First-principles data

Q: What does r2SCAN+U give for CaCr(PO4)2 (C2/m)?
A: The E_f is -2.64 eV atom⁻¹.

Task: estimate the r2SCAN+rVV10 result for ordered SbTe0.5Se2.5 (#63).
Answer: electric field gradient Vzz at Sb -6.03 ×10²¹ V/m², ηQ(Sb) 0.01, magnitude of CQ(Sb) 79.2 MHz, highest-frequency Sb NQR line 23.7 MHz, electric field gradient Vzz at Te 9.75 ×10²¹ V/m² and ηQ(Te) 0.70

Q: What does DFT-r2SCAN give for Ge10Si5C (#1)?
A: The mean density of states in a window of roughly ±0.4 eV centred on EF is 0.048 states/eV per atom.

Q: What does r2SCAN+U give for TiNbF6 (#139)?
A: The valence band effective density of states Nv at 300 K is 1.1e+21 cm⁻³ and the E(VB) − E(VB−1) in the spin channel of the valence-band maximum is 0.00 eV.

Task: estimate the DFT-r2SCAN result for Rb2LiRhH6 (#164).
Answer: hull distance 0.0 meV/atom, cohesive energy 2.72 eV atom⁻¹ and density 3.15 g/cm³

Q: What does DFT-r2SCAN give for La6Zn5Ga (#65)?
A: The mean atoms-in-molecules (AIM) basin volume for La is 25.6 Å3, the mean atoms-in-molecules (AIM) basin volume for Zn is 27.0 Å3 and the mean atoms-in-molecules (AIM) basin volume for Ga is 29.7 Å3.

Q: What does DFT-HSE06 give for Li4Pa3Se8 (R-3m)?
A: The calculated min. direct gap is 2.07 eV.

Task: estimate the MN15-L result for HfPt3 (#221) (keeping the CrPt3 lattice).
Answer: calculated E_gap 0.00 eV

Task: estimate the OFR2 result for IrIn6 (#123) (-1.5% biaxial strain parallel to (110)).
Answer: calculated E_gap 0.00 eV

Task: estimate the r2SCAN+D3(BJ) result for ZrSe3 (#63) (-2% biaxial strain parallel to (010)).
Answer: lattice parameter a 5.318 Å, lattice parameter b 19.27 Å, c-axis length 3.684 Å, density 5.773 g/cm³, average nearest-neighbor distance 2.538 Å and shortest Zr–X distance (X in the first shell) 2.725 Å

Task: estimate the r2SCAN+rVV10 with HSE06 band edges result for a Se interstitial in ordered SrSe0.2S0.8 (#12) (remark: further charges may be stable).
Answer: (+2/0) CTL above the VBM 0.52 eV and (+2/0) CTL below the CBM 2.77 eV

Task: estimate the r2SCAN with HSE06 band edges result for a Si interstitial in In2Si2O7 (#12) (growth conditions most conducive to defect formation) (remark: further charges may be stable).
Answer: energy of formation for net charge +4 with the electron chemical potential at the VBM -6.29 eV, energy of formation for net charge +3 with the electron chemical potential at the VBM -3.19 eV, energy of formation for net charge +1 with the electron chemical potential at the VBM 3.18 eV and energy of formation for net charge 0 with the electron chemical potential at the VBM 6.89 eV

Task: estimate the r2SCAN+D4 result for AgPO3 (#12).
Answer: conduction-band effective mass 0.45 mₑ

Q: What does r2SCAN + SOC give for free carriers (electrons) in Al2Si2O7 (#15)?
A: The Seebeck coefficient S at T = 300 K and doping concentration 1e+18 cm⁻³ is -388 uV/K, the Seebeck coefficient S at T = 300 K and doping concentration 1e+19 cm⁻³ is -198 uV/K and the Seebeck coefficient S at T = 300 K and doping concentration 1e+20 cm⁻³ is -61 uV/K.

Task: estimate the DFT-r2SCAN result for Mg4IrPdSi2 (#187).
Answer: plasma frequency 4.88 eV, RMS Fermi velocity 9.64 ×10⁵ m/s, product of resistivity and mean free path 20.5 ×10⁻¹⁶ Ω m², lowest plasma frequency ωp 0.69 eV, plasma frequency along the direction where it is highest 5.96 eV and ρ0λ along the best axis 13.8 ×10⁻¹⁶ Ω m²

Q: What does r2SCAN+rVV10 give for BiIn2GaS6 (C2/c)?
A: The mean net atomic charge of Bi from Bader analysis is 1.42 e, the mean net atomic charge of In from Bader analysis is 1.40 e, the mean net atomic charge of Ga from Bader analysis is 1.30 e and the mean net atomic charge of S from Bader analysis is -0.92 e.

Task: estimate the r2SCAN+rVV10 result for C10H10N2O2S (Cc).
Answer: C11 11.1 GPa, C12 10.4 GPa, C13 10.8 GPa, C22 12.9 GPa, C23 9.8 GPa and C33 31.3 GPa

Task: estimate the DFT-r2SCAN result for Hf5ZrGa2N2 (Amm2).
Answer: E_f -1.14 eV atom⁻¹

Q: What does r2SCAN+U give for AgCoF5 (C2/c)?
A: The electric field gradient Vzz at Ag is -16.0 ×10²¹ V/m², the ηQ(Ag) is 0.17, the electric field gradient Vzz at Co is 18.8 ×10²¹ V/m², the ηQ(Co) is 0.01, the magnitude of CQ(Co) is 191 MHz and the highest-frequency Co NQR line is 40.9 MHz.

Task: estimate the DFT-r2SCAN result for K8ZnTl10 (#126).
Answer: Tl 6p orbital occupancy per atom 2.1 and DOS-weighted average of E − E_VBM over occupied Tl 6p states -1.53 eV

Q: What does HSE06 + SOC give for free carriers (electrons) in Y3ScO6 (#206)?
A: The Seebeck coefficient S at T = 900 K and doping concentration 1e+18 cm⁻³ is -582 uV/K, the Seebeck coefficient S at T = 900 K and doping concentration 1e+19 cm⁻³ is -385 uV/K, the Seebeck coefficient S at T = 900 K and doping concentration 1e+20 cm⁻³ is -197 uV/K and the Seebeck coefficient S at T = 900 K and doping concentration 1e+21 cm⁻³ is -56 uV/K.

Task: estimate the HSE06 + SOC result for the GaAs/CdMgS (Cd fraction 0.1875) heterojunction, pseudomorphic on Ge(110).
Answer: valence band offset of GaAs with respect to Cd0.1875Mg0.8125S 2.23 eV, calculated bandgap of GaAs 1.31 eV and calculated bandgap of Cd0.1875Mg0.8125S 3.82 eV

Q: What does r2SCAN+rVV10 give for ordered FeTe0.75S0.25 (#99)?
A: The E(VB) − E(VB−1) in the spin channel of the valence-band maximum is 0.33 eV.

Task: estimate the DFT-r2SCAN result for the CaPtGa (001) surface (#62) (outermost layer Ca, subsurface Pt).
Answer: mean tensile surface stress (τ11 + τ22)/2 1.2 N/m

Task: estimate the DFT-r2SCAN result for Ca19In8N7 (#225) (remark: metallic, and in good metals electrons carry most of the heat).
Answer: Pugh's ductility index (B/G) 1.40, longitudinal acoustic velocity 5.18 km s⁻¹, shear-wave speed cs 3.13 km s⁻¹, average acoustic velocity 3.46 km s⁻¹, Debye temperature TD 361 K and minimum lattice thermal conductivity κ_min 0.78 W m-1 K-1

Task: estimate the DFT-r2SCAN result for K2Au3 (Immm).
Answer: C11 79.1 GPa, C12 44.0 GPa, C13 17.7 GPa, C22 108 GPa, C23 18.9 GPa and C33 47.4 GPa

Task: estimate the DFT-r2SCAN result for LaIrPdGe2 (P4/nmm).
Answer: wavelength of the dip in R(λ) 490 nm and R_min at the reflectivity dip 34 %

Q: What does DFT-r2SCAN give for Mn4Co3Ni (#139)?
A: The volume magnetization μ0M is 2.13 T and the spin polarisation at the Fermi level is 87 %.

Task: estimate the DFT-r2SCAN result for BaSr5Ca6 (#71).
Answer: electric field gradient Vzz at Ba -1.83 ×10²¹ V/m², ηQ(Ba) 0.54, magnitude of CQ(Ba) 10.4 MHz and highest-frequency Ba NQR line 5.47 MHz

Q: What does DFT-r2SCAN give for CuSb3(PO4)6 (R3) (at 600 K)?
A: The κL,a is 1.3 W m-1 K-1, the b-direction phonon thermal conductivity kph is 1.3 W m-1 K-1 and the c-axis phonon thermal conductivity kph is 1.3 W m-1 K-1.

Q: What does r2SCAN+rVV10 give for Rb3AgPu2S6 (#12)?
A: The hull distance is 45 meV/atom, the cohesive energy is 4.14 eV atom⁻¹, the density is 5.39 g/cm³ and the formation energy per atom including spin-orbit coupling is -1.520 eV atom⁻¹.

Task: estimate the SCAN result for NiGe2 (#64) (+2% biaxial strain parallel to (010)).
Answer: mean density of states in a window of roughly ±0.4 eV centred on EF 0.369 states/eV per atom